Simulation summary

Formula & Space group & Method & Unit cell volume (24 atoms) [Å³] \\
\hline
CaTeO4 & Pbcn & r2SCAN+rVV10 & 328.1 \\